DFT results

At the DFT-r2SCAN level, LiTa3O8 [C2/c] shows an EFG tensor eigenvalue V$_{zz}$ for Li of -0.027 ×10²¹ V/m², a η$_Q$(Li) of 0.90, an absolute value of the nuclear quadrupole coupling constant of lithium of 0.026 MHz and a highest Li NQR frequency of 0.015 MHz.
At the r2SCAN+U level, Sr2NiCmO6 [Fm-3m] shows a distance to the convex hull of 47 meV atom⁻¹, a mass density of 7.29 g/cm³, a total magnetic moment of 6 μB per formula unit and a formation enthalpy with spin-orbit coupling of -2.514 eV per atom.
According to r2SCAN+rVV10, Y2SnTe [I41/amd] has a plasma energy ħω_p of 1.95 eV, an RMS Fermi velocity of 5.45 ×10⁵ m/s, a resistivity–mean free path product (ρλ) of 72.8 ×10⁻¹⁶ Ω m², a lowest Drude plasma frequency of 1.89 eV, a largest intraband plasma frequency of 2.07 eV and a resistivity–mean free path product along the best axis of 64.3 ×10⁻¹⁶ Ω m².
At the DFT-r2SCAN level, Zr$_2$PdPtCu$_2$In$_2$ [P-4m2] shows an EFG tensor eigenvalue V$_{zz}$ for Zr of -1.68 ×10²¹ V/m², a η$_Q$(Zr) of 0.95, an absolute value of the nuclear quadrupole coupling constant of zirconium of 7.13 MHz, a highest Zr NQR frequency of 1.90 MHz, an EFG tensor eigenvalue V$_{zz}$ for Pd of 0.21 ×10²¹ V/m² and a η$_Q$(Pd) of 0.00.
According to DFT-r2SCAN, Y$_2$ZnAl$_3$ [Fmmm] has an elastic constant C$_{11}$ of 93.6 GPa, an elastic constant C$_{12}$ of 48.0 GPa, an elastic constant C$_{13}$ of 48.1 GPa, an elastic constant C$_{22}$ of 176 GPa, an elastic constant C$_{23}$ of 34.2 GPa and an elastic constant C$_{33}$ of 180 GPa.
According to DFT-r2SCAN, LaAg$_4$Si$_2$ [Cmmm] has an elastic constant C$_{11}$ of 149 GPa, an elastic constant C$_{12}$ of 81.1 GPa, an elastic constant C$_{13}$ of 58.7 GPa, an elastic constant C$_{22}$ of 127 GPa, an elastic constant C$_{23}$ of 83.9 GPa and an elastic constant C$_{33}$ of 149 GPa.
At the DFT-r2SCAN level, V6CrGa [Pm-3] shows a cell volume per atom of 13 Å3/atom.
According to r2SCAN with HSE06 band edges, a phosphorus-site vacancy in Sr$_3$(BO$_3$)P [P6$_3$/mmc] has a ZPL (e⁻ capture at q = +2) of 1.94 eV, a Franck-Condon shift d$_{FC}$ for capture of an electron by a center of charge +2 of 0.54 eV, a mean energy of the phonons coupled to electron capture by a center of charge +2 of 43 meV, a lower-bound estimate of the Huang–Rhys parameter S for electron trapping in charge state +2 of 12.6, a classical electron capture barrier for charge state +2 of 0.91 eV and a PL band maximum ħω_max for radiative capture of a CBM electron in charge state +2 of 1.40 eV.
According to DFT-PBEsol, Sc$_5$O$_2$ [C2/m] has a modulus of rigidity (G) of 42 GPa and a tensile modulus of 111 GPa.
At the r2SCAN with independent particles and HSE06's gap, at 589 nm level, BiMg$_2$O$_2$(AsO$_4$) [Cmcm] shows a birefringence Δn at 589 nm for a photon energy below the direct gap of 0.080 and an index of refraction at λ = 589 nm (if hν is below the direct bandgap) of 1.89.
According to DFT-r2SCAN, Y$_2$PtAu [Pmc2$_1$] has a N(E$_F$) with SOC of 0.58 per eV per atom.
At the DFT-r2SCAN level, a neutral Nb-on-Zr antisite (next to 1 C and 5 N) in Zr5NbCN5 [P4/mmm] (48-atom cell, from the pure elements) shows a formation energy E$_f$ of 1.5 eV.
At the DFT-HSE06 level, the (11-20) face of HgZn$_3$S$_3$Te [P3m1] (8.0 Å film) shows an E$_{vac}$ − E$_{VBM}$ of 6.0 eV.
According to DFT-r2SCAN, AgAu$_3$Sn$_3$ [R-3] has a formation energy from the elements of -0.1 eV per atom.
According to TM, a (100) surface slab of MoCo$_2$Pt (about 7 Å thick, with Ni for the outermost Co) has a total magnetic moment per atom of 0.2 Bohr magnetons per atom.
According to HISS, UFe₄Si₄ [No. 87] (biaxial ε_∥ = +1.2%, (001) plane) (remark: not the ground state) has a DOS within ~0.2 eV of E$_F$ of 0.188 states/eV per atom, a spin polarization P close to the Fermi level of -20.76 % and a maximum spin magnetic moment on a single atom of 2.018 μ_B.